At the optPBE-vdW level, Co5RuGe2Si (Amm2) shows a conventional cell volume of 218.6 Å³, a number of atoms in the cell of 18 and a volume per atom of 12.14 Å³.
According to GGA-PBEsol, GaAl₄P₃Se₃ (Pmm2, orthorhombic) has a conventional cell volume (11 atoms) of 243.7 Å³ and a volume per atom of 22.15 Å³.
At the CHGNet 0.3.0 (machine-learned potential) level, nickelous oxide (NiO) (R3̄m, rhombohedral) shows a conventional cell volume (hexagonal axes) of 56.55 Å³ and a number of formula units Z of 3.
At the r²SCAN level, fluorite-type magnesium difluoride shows a conventional cell volume of 119.3 Å³ and a number of atoms in the cell of 12.
According to r2SCAN+rVV10, Ba₄B₁₁O₂₀F (Cmc2₁, orthorhombic) has a conventional cell volume of 1716 Å³ and a number of formula units Z of 4.
According to DFT-LDA, bismuthinite (bismuth sulphide) has a conventional cell volume of 470.0 Å³, a number of formula units Z of 4 and a volume per atom of 23.50 Å³.
At the GGA-PBEsol level, Zn₂CdMg₃O₆ (P3m1, trigonal) shows a conventional cell volume of 120.8 Å³, a number of atoms in the cell of 12 and a volume per atom of 10.06 Å³.
At the vdW-DF-cx level, PbZnO₂ (P4mm, tetragonal) (remark: doubtful: it relaxed to a cell whose proportions differ from the given one's by over 8%) shows a conventional cell volume (4 atoms) of 59.72 Å³ and a volume per atom of 14.93 Å³.